Calculated properties

At the r2SCAN meta-GGA level, MoTa2N5 (space group P21/c) shows a unit cell volume (32 atoms) of 404.2 Å³.
According to r²SCAN+U, BeV2O4 (space group P21/c) has a unit cell volume (28 atoms) of 263.8 Å³.
According to r2SCAN meta-GGA, MoLa6O12 (space group R-3) has a unit cell volume (hexagonal axes, 57 atoms) of 912.0 Å³.
At the EAM (force field) level, MoW2 (space group I4/mmm) shows a unit cell volume (Z = 2) of 95.33 Å³.
According to r2SCAN meta-GGA, NbGdC2 (space group P63/mmc) has a unit cell volume of 110.3 Å³, a number of atoms in the cell of 8 and a volume per atom of 13.79 Å³.
According to r2SCAN meta-GGA, KB2SbO6 (space group R-3) has a unit cell volume (hexagonal axes, 30 atoms) of 377.0 Å³ and a volume per atom of 12.57 Å³.
At the SG4 level, InZnAu (space group F-43m) shows a unit cell volume (12 atoms) of 245.5 Å³ and a volume per atom of 20.46 Å³.
At the r2SCAN meta-GGA level, Sc4CaP4 (space group I4/mmm) shows a unit cell volume of 384.7 Å³ and a number of formula units Z of 2.
At the DFT-LDA level, WTe2 (space group R3m) shows a unit cell volume (hexagonal axes) of 217.0 Å³ and a number of atoms in the cell of 9.
According to r2SCAN meta-GGA, PbInRh2 (space group Fm-3m) has a unit cell volume (Z = 4) of 282.1 Å³ and a volume per atom of 17.63 Å³.
According to PET-OMAD-S (machine-learned potential), PbTaS2 (space group P63/mmc) has a unit cell volume of 170.1 Å³ and a number of atoms in the cell of 8.
According to SCAN, gamma AlTi has a unit cell volume (Z = 1) of 32.06 Å³.
According to r²SCAN+rVV10, Be4Os4La2I (space group I4/mmm) has a unit cell volume of 391.6 Å³, a number of atoms in the cell of 22 and a volume per atom of 17.80 Å³.
According to GFN1-xTB (tight binding), SiSn (space group I-4m2) has a unit cell volume of 75.62 Å³, a number of formula units Z of 2 and a volume per atom of 18.91 Å³.
At the r2SCAN meta-GGA level, SnSiO4 (space group P-421m) shows a unit cell volume of 118.1 Å³ and a number of formula units Z of 2.
At the r2SCAN meta-GGA level, PdTlTe (space group P213) shows a unit cell volume (12 atoms) of 303.8 Å³.